crystal	space group	system	functional	remark	result
triclinic InSrBa2	P1	-	r2SCAN meta-GGA	-	DOS near E_F (about ±0.4 eV) 1.149 states/eV per atom
monoclinic MgCuSrF6	C2/c	-	r²SCAN+U	-	volume 13.8 Å³/atom
rhombohedral cobalt silicofluoride	R-3	-	r²SCAN+U	-	Pugh ratio (K/G) 1.01; longitudinal speed of sound 4.89 km s⁻¹; transverse elastic wave velocity v_t 3.19 km s⁻¹; v_m 3.50 km s⁻¹; Debye temperature T_D 467 K; minimum lattice thermal conductivity κ_min 1.3 W m⁻¹ K⁻¹
cubic GaSc3O	Pm-3m	substitutional sulfur on the oxygen site (S_O), 1 of 7 replaced	vdW-DF2	-	DOS near E_F (about ±0.4 eV) 0.689 states/eV per atom
SiO2(100) [P41212]/Ge(110) [Fd-3m]	-	-	r²SCAN+rVV10	-	shortest interatomic distance across the interface 1.81 Å
orthorhombic LiNH3I	Cmc21	-	r²SCAN + SOC	-	r2SCAN band gap with spin-orbit coupling 4.49 eV
tetragonal Al2CuAgSe4	I-42m	vacancy on the copper sublattice (V_Cu)	r²SCAN with HSE06 band edges	-	E(0/−) - E_VBM 0.14 eV; E_CBM - E(0/−) 1.60 eV
orthorhombic InBiBa2Te5	Cmc21	-	r²SCAN+rVV10	-	energy above the ground-state hull 0.0 meV per atom; atomisation energy per atom 3.64 eV/atom; theoretical density 6.20 g/cc; ΔH_f (incl. SOC) -1.146 eV/atom
triclinic Ta2AuF12	P-1	-	r²SCAN+rVV10 and HSE06	-	maximum polar LO phonon wavenumber 740 1/cm
LaNiPt2Al4	R-3m	-	r2SCAN meta-GGA	-	color coordinate L* 73; colour parameter a* 4; b* value 0.00; CIELAB chroma C* 4
tetragonal GePtO4	I41md	-	HSEsol	-	min. optical phonon freq. at Γ (imag. as negative) 102.7 1/cm
orthorhombic Ga5U3	Cmcm	-	r2SCAN meta-GGA	-	computed band gap with SOC 0.00 eV
cubic FeMn7	Fm-3m	(110)-oriented surface	r2SCAN meta-GGA	-	surface formation energy 1.86 J m⁻²
MgHgZnS3	Imm2	-	DFT (PBEsol)	-	v_t (polycrystal) 2.068 km s⁻¹; elastic-constant Debye temperature T_D 246.3 K
tetragonal Ir2LaGeAs	P4/nmm	-	HSE06 hybrid DFT	-	computed band gap with SOC 0.00 eV
orthorhombic CrTeI	Pmmn	-	r²SCAN+rVV10	-	elastic constant C11 77.9 GPa; elastic constant C12 17.4 GPa; elastic constant C13 11.3 GPa; elastic constant C22 94.5 GPa; elastic constant C23 14.8 GPa; elastic constant C33 20.0 GPa
TlMnAlF6	P312	-	r²SCAN+U	-	magnetisation μ_0M 0.40 T
half-Heusler IrTaGe	-	-	DFT-LDA	doubtful: it includes the strain energy of another functional's geometry	formation enthalpy -0.59 eV/atom
monoclinic FeScP	P21/m	-	r2SCAN meta-GGA	-	plasma energy ħω_p 1.53 eV; r.m.s. Fermi speed 2.03 ×10⁵ m/s; ρ_0λ product 47.1 ×10⁻¹⁶ Ω m²; minimum plasma frequency 1.29 eV; maximum plasma frequency 1.67 eV; product of resistivity and electron mean free path along the most favourable axis 41.1 ×10⁻¹⁶ Ω m²
orthorhombic indium sesquitelluride	Imm2	-	HSE06 + SOC	-	S_a (undoped, 600 K) -170 μV/K; S_a (undoped, 900 K) -116 μV/K; S_b (undoped, 600 K) -806 μV/K; S_b (undoped, 900 K) -636 μV/K; S_c (undoped, 600 K) -556 μV/K; S_c (undoped, 900 K) -419 μV/K
rhombohedral BiLaO3	R3c	-	r2SCAN meta-GGA	-	electron Fröhlich parameter α_e 2.76; E_b (electron polaron) 175 meV; polaron mass for electrons 2.5 m_e; Fröhlich α (holes) 4.23; hole polaron binding energy 275 meV; m* (hole polaron) 9.7 m_e
monoclinic Cs2RbCoC6N6	P21/c	(001)-oriented surface, outermost layer half a plane of Cs2N2, subsurface C, from the bulk band edges	HSE06 hybrid DFT	-	surface ionization energy 7.66 eV
AgNiAuO4	Imma	at 300 K	r²SCAN+U	-	grain-interior phonon thermal conductivity parallel to a at 100 nm grain size 1.7 W m⁻¹ K⁻¹; b-axis lattice thermal conductivity of a single 100 nm grain 2.1 W m⁻¹ K⁻¹; κ_L ∥ c (within one 100 nm grain) 1.5 W m⁻¹ K⁻¹
orthorhombic Sn2PdCa	Cmcm	Sn-119 Mossbauer data	r2SCAN meta-GGA	-	chemical isomer shift of tin relative to SnO2 or CaSnO3 2.10 mm/s; ΔE_Q(Sn) -1.14 mm/s; V_zz at the Sn nucleus 13.2 ×10²¹ V/m²; EFG asymmetry (Sn) 0.50
orthorhombic Ga3Hf2	Fdd2	(100)-oriented surface, outermost layer HfGa, subsurface Ga	r2SCAN meta-GGA	-	work function Φ 3.96 eV
monoclinic lithium metaplumbate	C2/c	-	r2SCAN meta-GGA	-	Pugh ratio (K/G) 1.99; longitudinal speed of sound 4.52 km s⁻¹; transverse elastic wave velocity v_t 2.48 km s⁻¹; v_m 2.77 km s⁻¹; Debye temperature T_D 372 K; minimum lattice thermal conductivity κ_min 1.1 W m⁻¹ K⁻¹
triclinic VYS4	P-1	pressurized to 2 GPa	rVV10	-	min. optical phonon freq. at Γ (imag. as negative) 80.81 1/cm
monoclinic BaNa4Si2Se6	C2	-	r²SCAN+rVV10	-	volume 26.0 Å³/atom
KSn2P2	R-3m	-	r²SCAN+rVV10	-	D(E_F) with spin-orbit interaction 0.29 per eV per atom
triclinic TlMnS2O8	P-1	-	r²SCAN+U shifted to the HSE06 gap	-	direct absorption onset at α = 1 μm⁻¹ 2.85 eV; computed optical absorption onset relative to E_g 0.07 eV; direct absorption onset at α = 10 μm⁻¹ 3.18 eV; α at 589 nm (direct transitions only) 0.00 per μm; ideal solar conversion efficiency of a 0.5 micron thick PV cell without phonon-assisted absorption 6.4 %
F-43m InAs(110) on Cmcm CaPtO3(110)	-	-	r²SCAN+rVV10	-	ideal work of separation 1.75 J m⁻²; shortest interatomic distance across the interface 1.80 Å; interfacial dipole energy -1.27 eV
monoclinic C4H8CuN4O8	C2/c	-	r²SCAN+rVV10 shifted to the HSE06 gap	-	refractive index n at 27° from [100] (λ = 589 nm) 1.53; principal refractive index at 589 nm (axis inclined 49° to c) 1.74; refractive index at 589 nm for light polarized along b 1.77